formula	symmetry	theory	result
RbFeF3	I4/mcm	r²SCAN	unit cell volume 288.8 Å³; number of formula units Z 4
TaWMo₂As₄	Pmm2	PET-OMAD-S (machine-learned potential)	cell volume V (Z = 1) 128.8 Å³; volume per atom 16.09 Å³